{"compound": "InRu₅V₄", "space_group": "P4/mmm", "method": "DFT (r2SCAN)", "magnetization [T]": 0.18, "spin polarisation at the Fermi level [%]": 65}
{"compound": "Ru₂ZnBa₃O₉", "space_group": "P6₃/mmc", "method": "DFT (r2SCAN)", "G [GPa]": 52.8, "elastic modulus [GPa]": 138, "Poisson's ratio": 0.31, "crystallographic density Dx [g/cc]": 6.66, "hydrostatic bulk modulus [GPa]": 121, "universal elastic anisotropy index": 0.29}
{"compound": "wolframite-type scandium tantalate", "method": "hybrid DFT (HSE06)", "computed widest band gap in the vicinity of the Fermi level [eV]": 5.792, "computed ε(lowest unoccupied) − ε(highest occupied) [eV]": 5.792}
{"compound": "C₁₀H₂₂O₂Sn", "space_group": "P1̄", "method": "r²SCAN+rVV10", "energy above hull (E_hull) [meV atom⁻¹]": 85, "cohesive energy per atom [eV per atom]": 4.22, "crystallographic density Dx [g/cc]": 1.65, "SOC-corrected formation energy [eV per atom]": -0.284}